Simulation summary

* Sc6Zn2CO in Fm-3m: AM05 calculated band gap Eg 0.00 eV
* Ti3Pt4Sb4 in #121, at 300 K: r2SCAN meta-GGA cubic-to-harmonic force ratio in percent at classical thermal displacements 15, four-phonon scattering as a percentage of all scattering of heat-carrying phonons 4, percentage of lattice thermal conductivity from wave-like tunnelling 1
* Ag2Bi2Al2S3Cl8 in #190, (0001)-oriented surface, Cl-terminated, with Al beneath, from the bulk band edges: HSE06 hybrid DFT surface IP 7.40 eV
* La5Cd2Sn in #140, -1.2% biaxial strain in the (001) plane: PET-OMat-S (machine-learned potential) volume per atom 32.2 A^3/atom
* Ti2V2C3 in #160, at 6 GPa: MS0 volume per atom 10.3 A^3/atom
* FeSe2 in Pa-3, (100) surface, ending in Se over Fe: r2SCAN meta-GGA surface relaxation Δz of the outer Se atoms (relative to the slab center, outward positive) -0.02 Å
* Gd2SnI2 in #164: r²SCAN+rVV10 ratio of bulk to shear moduli (K/G) 1.83, speed of sound (longitudinal) 2.56 km s⁻¹, shear sound velocity 1.44 km s⁻¹, mean acoustic wave velocity 1.60 km s⁻¹, θD 144 K, minimum lattice thermal conductivity 0.28 W m-1 K-1
* Fr2Te5 in #12: r²SCAN+rVV10 shifted to the HSE06 gap zero-frequency electronic refractive index 3.16, clamped-ion dielectric permittivity ε(∞) 10.0, n at 589 nm 3.99, static electronic birefringence 0.305, Δn at 589 nm 2.797, threshold energy for direct absorption of 1 per micrometer 1.29 eV
* CaBiO3 in #146: r2SCAN meta-GGA hole eff. mass (directional harmonic avg.) 2.190 m0
* Sc3Mg2Ir in #65: r2SCAN meta-GGA calculated band gap in the presence of spin-orbit coupling 0.00 eV
* Sr2Cu3P4 in #72: r2SCAN meta-GGA DOS at the Fermi level 0.24 per eV per atom
* glassy silicon-nitrogen-oxygen (36.4 at.% Si, 18.2 at.% N and 45.5 at.% O), Ti dopant on a Si site, mean over sites: HSE06 hybrid DFT (remark: this method failed its lab check in oxides; a learned potential made the glass; HSE06 spreads holes too much in silica; the carrier often lies away from the defect) (+/0) thermodynamic transition level above the valence band edge 0.17 eV, (+/0) thermodynamic transition level below the conduction band edge 5.28 eV